Calculated properties

hexagonal NiPdPtZr3Si3 (space group P-62m) by MACE-MPA-0 (machine-learned potential) => conventional cell volume (18 atoms) 293.7 Å³